Computed values

Formula	Symmetry	Case	Theory	Remark	Result
β-Al2TiO5	Cmcm, No. 63	Mg_{Al} center	HSE	-	(0/-1) acceptor level above the valence band 0.76 eV; (0/-1) acceptor level below the conduction band 3.99 eV
La4Si2O7S3	I4_1/amd, No. 141	vanadium-on-La substitution, Wyckoff position 16h (0, 0.01, 0.34)	HSE	-	(+1/0) donor level above the valence band 0.36 eV; (+1/0) donor level below the conduction band 3.39 eV; (0/-1) acceptor level above the valence band 1.39 eV; (0/-1) acceptor level below the conduction band 2.35 eV
o'-P2O5	-	V_{O} center, 8d site (0.13, 0.0, 0.29)	HSE	-	(+2/0) transition level above the valence band 2.90 eV; (+2/0) transition level below the conduction band 4.53 eV; (0/-2) transition level above the valence band 5.09 eV; (0/-2) transition level below the conduction band 2.34 eV
alpha-quartz SiO2	P3221	C on Si's site next to interstitial K	PBE0	-	(+2/+1) double donor level above the valence band 1.04 eV; (+1/0) donor level above the valence band 5.77 eV
perovskite KMgF3	Pm-3m	S on F's site	DD-RSH-CAM	further charges may be stable	(+3/+2) triple donor level above the valence band 4.32 eV; (+3/+2) triple donor level below the conduction band 9.71 eV; (+2/+1) double donor level above the valence band 4.77 eV; (+2/+1) double donor level below the conduction band 9.27 eV; (+1/0) donor level above the valence band 5.86 eV; (+1/0) donor level below the conduction band 8.17 eV
CaF2	Fm-3m, No. 225	(V_{Ca}–O_{F}) defect complex	PBE0	O_F–v_Ca(+1) can rearrange into a lower defect; the host may rearrange around O_F–v_Ca(+1); the host may rearrange around O_F–v_Ca(-1); O_F–v_Ca can rearrange into a lower defect	(+1/-1) transition level above the valence band 2.74 eV
B2AsP	P-4m2, No. 115	H_{i} center	HSE	-	(+1/0) donor level above the valence band 0.70 eV; (+1/0) donor level below the conduction band 1.11 eV; (0/-1) acceptor level above the valence band 1.51 eV; (0/-1) acceptor level below the conduction band 0.29 eV
MgZn2S3	Imm2	S vacancy, site 4d at 0 0.17 0.26	DD-RSH-CAM	-	(+2/0) transition level above the valence band 2.44 eV; (+2/0) transition level below the conduction band 2.08 eV; (0/-1) acceptor level above the valence band 3.90 eV; (0/-1) acceptor level below the conduction band 0.62 eV; (-1/-2) double acceptor level above the valence band 4.26 eV; (-1/-2) double acceptor level below the conduction band 0.26 eV
CaBi2O4	C2/c	Bi vacancy, site 8f at 0.08 0.26 0.99	r2SCAN with HSE06 band edges	further charges may be stable	(+2/+1) double donor level above the valence band 0.84 eV; (+2/+1) double donor level below the conduction band 2.83 eV; (+1/0) donor level above the valence band 1.20 eV; (+1/0) donor level below the conduction band 2.47 eV; (0/-1) acceptor level above the valence band 1.34 eV; (0/-1) acceptor level below the conduction band 2.32 eV
NaCuZrS3	Cmcm, No. 63	V_{Cu} center	r2SCAN with HSE06 band edges	-	(0/-1) acceptor level above the valence band 0.01 eV; (0/-1) acceptor level below the conduction band 1.40 eV
AgCu2PS4	Pmn2_1, No. 31	Cl_{S} center, site multiplicity 4, Wyckoff letter b, coordinates 0.22, 0.66, 0.63	DD-RSH-CAM	further charges may be stable	(+1/-1) transition level above the valence band 1.42 eV; (+1/-1) transition level below the conduction band 1.44 eV
non-crystalline Si-N-O (40 at.% N and 20 at.% O, balance Si)	-	H_{i} center, avg. over sites	HSE	this method failed its lab check in oxides; a learned potential made the glass; the carrier often lies away from the defect	(+1/0) donor level above the valence band 3.31 eV; (+1/0) donor level below the conduction band 1.37 eV
Sb2Se3	C2/m	Mg on Sb's site, site 4i at 0.3 0 0.86	HSE	-	(0/-1) acceptor level above the valence band 0.00 eV; (0/-1) acceptor level below the conduction band 0.83 eV
As2SeS2	P2_1/c, No. 14	V_{S} center, 4e site (0.37, 0.63, 0.38)	r2SCAN+rVV10 with HSE06 band edges	further charges may be stable	(+2/0) transition level above the valence band 0.44 eV; (+2/0) transition level below the conduction band 1.35 eV
Nd(IO3)3	P2_1/c, No. 14	S_{O} center, 4e site (0.33, 0.59, 0.88)	DD-RSH-CAM	4f levels left out	(+4/+3) transition level above the valence band 2.14 eV; (+4/+3) transition level below the conduction band 4.17 eV; (+3/0) transition level above the valence band 2.41 eV; (+3/0) transition level below the conduction band 3.90 eV
Ruddlesden-Popper K3Zn2F7	-	K_{i} center	HSE	-	(+1/0) donor level above the valence band 6.50 eV; (+1/0) donor level below the conduction band 0.13 eV
silver nitrate (AgNO<sub>3</sub>)	R3c	Ho-for-Ag substitution	HSE	further charges may be stable; 4f levels left out	(+2/+1) double donor level above the valence band 1.87 eV; (+2/+1) double donor level below the conduction band 1.71 eV
SrIn2O4	Pnma, No. 62	Co_{In} center, 4c (0.08, 0.25, 0.89)	r2SCAN with HSE06 band edges	further charges may be stable	(+2/+1) double donor level above the valence band 0.65 eV; (+2/+1) double donor level below the conduction band 2.82 eV; (+1/0) donor level above the valence band 1.68 eV; (+1/0) donor level below the conduction band 1.78 eV; (0/-1) acceptor level above the valence band 2.60 eV
TiSi2O6	C2/c, No. 15	Al_{Ti} center	HSE	-	(+1/0) donor level above the valence band 0.78 eV; (+1/0) donor level below the conduction band 4.43 eV; (0/-1) acceptor level above the valence band 1.27 eV; (0/-1) acceptor level below the conduction band 3.94 eV
Sr2AlGeP	P2_1/m, No. 11	Ge_{Al} center	r2SCAN+rVV10 with HSE06 band edges	-	(+1/0) donor level above the valence band 0.47 eV; (+1/0) donor level below the conduction band 0.21 eV
Cd4OS3	Pmn2_1, No. 31	F_{S} center, site multiplicity 4, Wyckoff letter b, coordinates 0.25, 0.33, 0.11	HSE	-	(+1/0) donor level above the valence band 1.75 eV; (+1/0) donor level below the conduction band 0.02 eV
podlesnoite (BaCa2(CO3)2F2)	-	V_{O} center, Wyckoff position 16h (0.2, 0.16, 0.13)	HSE	-	(+2/+1) double donor level above the valence band 1.96 eV; (+2/+1) double donor level below the conduction band 4.82 eV; (+1/0) donor level above the valence band 2.68 eV; (+1/0) donor level below the conduction band 4.09 eV
CuAlCl4	P-42c, No. 112	H_{i} center	HSE	-	(+1/0) donor level above the valence band 1.49 eV; (+1/0) donor level below the conduction band 3.00 eV; (0/-1) acceptor level above the valence band 2.05 eV; (0/-1) acceptor level below the conduction band 2.44 eV
wurtzite-derived Mg2SbN3	-	W_{Sb} center	r2SCAN with HSE06 band edges	further charges may be stable	(+1/0) donor level above the valence band 2.51 eV
LiNb6Cl19	Pmma	Se on Cl's site, site 4j at 0.15 0.5 0.93	r2SCAN+rVV10 with HSE06 band edges	-	(+1/0) donor level above the valence band 0.22 eV; (+1/0) donor level below the conduction band 1.47 eV; (0/-1) acceptor level above the valence band 1.13 eV; (0/-1) acceptor level below the conduction band 0.56 eV
SrGa2As2	P2/m, No. 10	Si_{As} center, Wyck. pos. 2m, x/a = 0.45, y/b = 0, z/c = 0.25	r2SCAN with HSE06 band edges	-	(0/-1) acceptor level above the valence band 0.01 eV; (0/-1) acceptor level below the conduction band 0.81 eV
Ag2ZnSnS4	I-4, No. 82	V_{S} center	DD-RSH-CAM	further charges may be stable	(+2/0) transition level above the valence band 0.66 eV; (+2/0) transition level below the conduction band 1.47 eV
Cd4SeS3	R3m, No. 160	S_{Cd} center, Wyckoff site 3a, x = 0, y = 0, z = 0.5	r2SCAN+rVV10 with HSE06 band edges	further charges may be stable	(+1/0) donor level above the valence band 0.39 eV; (+1/0) donor level below the conduction band 1.32 eV; (0/-1) acceptor level above the valence band 1.36 eV; (0/-1) acceptor level below the conduction band 0.35 eV; (-1/-2) double acceptor level above the valence band 1.65 eV; (-1/-2) double acceptor level below the conduction band 0.06 eV
ScAlTeO6	P-31c, No. 163	V_{O} center	DD-RSH-CAM	further charges may be stable	(+2/+1) double donor level above the valence band 3.22 eV; (+2/+1) double donor level below the conduction band 3.93 eV; (+1/0) donor level above the valence band 3.38 eV; (+1/0) donor level below the conduction band 3.77 eV
cubic BaSnO3	Pm-3m, No. 221	V_{O} center	r2SCAN with HSE06 band edges	further charges may be stable	(+2/+1) double donor level above the valence band 2.32 eV; (+2/+1) double donor level below the conduction band 0.19 eV; (+1/0) donor level above the valence band 2.47 eV; (+1/0) donor level below the conduction band 0.04 eV
CdZn3Se4	P-43m, No. 215	In_{Cd} center	r2SCAN with HSE06 band edges	-	(+1/0) donor level above the valence band 2.08 eV; (+1/0) donor level below the conduction band 0.02 eV
Sr2(CN2)Cl2	C2/m, No. 12	V_{Cl} center	r2SCAN with HSE06 band edges	-	(+1/0) donor level above the valence band 3.69 eV; (+1/0) donor level below the conduction band 1.78 eV; (0/-1) acceptor level above the valence band 4.79 eV; (0/-1) acceptor level below the conduction band 0.68 eV